r²SCAN+U+rVV10 gives Br3 Cl1 Cu2 [C2/m, No. 12] an energy above the convex hull of 8 meV atom⁻¹ and a calculated density of 4.66 g/cc.

r²SCAN+U gives Ca2CoNbO6 [P21/c] (at 600 K) an upper cut-off frequency enclosing 50% of the integrated spectral thermal conductivity κ(ω) for 100 nm grains of 98 cm^-1 and an upper cut-off frequency enclosing 90% of the integrated spectral thermal conductivity κ(ω) for 100 nm grains of 345 cm^-1.

HSE06 gives HfTi2N2 [Immm] (at 10 GPa) a mean atomic volume of 11.7 Å³ per atom.

HSE06 with spin–orbit coupling gives As6 Ba1 Pt4 [C2/c, No. 15] an intrinsic conductivity normalised by the relaxation time τ at 300 K of 8.2e-06 ×10¹⁸ per Ω m s, an intrinsic conductivity normalised by the relaxation time τ at 600 K of 0.012 ×10¹⁸ per Ω m s and an intrinsic conductivity normalised by the relaxation time τ at 900 K of 0.18 ×10¹⁸ per Ω m s.

r2SCAN gives Ge1 Ti1 [Fm-3m, No. 225] a calculated density of 5.78 g/cc, an energy relative to competing phases of 122 meV atom⁻¹, an E_coh of 4.82 eV/atom and a N(EF) of 0.23 per eV per atom. In experiments on Ge1 Ti1 (orthorhombic, Pmm2), the density is 5.86 g/cm³.

r2SCAN gives CuNb2Sb3 [P-4m2] a calculated density of 8.576 g/cc, an avg. NN distance rNN of 2.791 Å, an a of 3.765 Å, a cell parameter along the c axis of 8.397 Å and an average of the 9 shortest interatomic distances from the Nb site of 2.883 Å.

r²SCAN+rVV10 gives Ag1 Ga4 S7 [Pmn21, No. 31] a magnetic moment of 0.08 Bohr magnetons per atom.

LDA gives MgGeZn2SO3 [Pmm2] a highest phonon frequency at q = 0 for the cell used in the calculation of 657.1 cm^-1.

r²SCAN+U+rVV10 gives Br6 Cd1 K1 V1 [C2/c, No. 15] a formation energy from the elements of -1.23 eV/atom.

rSCAN gives Cu2 Mn1 S3 Se1 Si1 [Cm, No. 8] (at p = 2.5 GPa) a computed electronic band gap of 1.15 eV.

r2SCAN predicts that Co1 Hf1 Pt2 [I4/mmm, No. 139] has an average Bader volume per Hf atom of 11.7 Å3, an average Bader volume per Co atom of 11.8 Å3 and an average Bader volume per Pt atom of 18.9 Å3.

r²SCAN with HSE06 band edges predicts that a-ZrO2 with a Cd3Hf metal gate (remark: a learned potential made the glass; doubtful) has a hole injection barrier of 4.119 eV.

r²SCAN+rVV10 with HSE06 band edges predicts that the interface between Cr(110) and zircon-type YVO4(110) has an electron injection barrier of 0.40 eV.

r2SCAN gives a RuAl/Si(100) Schottky contact an interface energy of 0.05 J m⁻².

r²SCAN shifted to the HSE06 gap predicts that orthorhombic strontium hydride has a real part of the refractive index for E ∥ a at 589 nm of 1.95, a n (E ∥ b, λ = 589 nm) of 1.93 and a refractive index for 589 nm light polarised parallel to the c-axis of 1.97.

r2SCAN predicts that Cu1 Pd1 Te4 [P2/m, No. 10] has a distance between the nearest copper and tellurium atoms of 2.61 Å and a distance between the nearest palladium and tellurium atoms of 2.65 Å.

r2SCAN gives Er2CoGe2 [C2/m] a compression modulus of 97 GPa.

r²SCAN+rVV10 predicts that F5 H3 N1 P1 [P21/c, No. 14] has an effective electron mass at 10° to the c direction of 0.58 m₀, a b-axis electron effective mass of 0.59 m₀ and an effective electron mass at 10° to the a* axis of 0.61 m₀.

the study of doping limits (r²SCAN, against HSE06's band edges) predicts that TaBO4 [I41/amd] has an n-type Fermi-level pinning position below the conduction band edge of -0.03 eV and a p-type pinning level E_pin − E_VBM of 0.94 eV.

LDA gives TiTa2Cr [P4/mmm] a mean atomic volume of 15.2 Å³ per atom.

r2SCAN gives Te on Ta's site in amorphous Ta2O5 (mean over sites) (remark: the same calculation in HSE06 failed its lab check; a learned potential made the glass) a (+/0) defect level above the top of the valence band of 2.27 eV, a (0/−) defect level above the top of the valence band of 1.18 eV and a (+/−) defect level above the top of the valence band of 1.73 eV.

r2SCAN gives TaVGaC [P63mc] a mean atomic volume of 13.1 Å³ per atom.

PBEsol gives Y2FeC2 [C2/m] a mean atomic volume of 15.1 Å³ per atom.

r²SCAN with HSE06 band edges gives an aluminum antisite on the lanthanum site (Al_La) in Al1 La3 O6 [Cmc21, No. 36] (8b (0.19, 0.39, 0.04)) a (2+/0) defect level above the top of the valence band of 1.34 eV, a (2+/0) defect level below the bottom of the conduction band of 4.46 eV, a (0/−) defect level above the top of the valence band of 4.76 eV, a (0/−) defect level below the bottom of the conduction band of 1.04 eV, a (−/2−) defect level above the top of the valence band of 4.92 eV and a (−/2−) defect level below the bottom of the conduction band of 0.88 eV.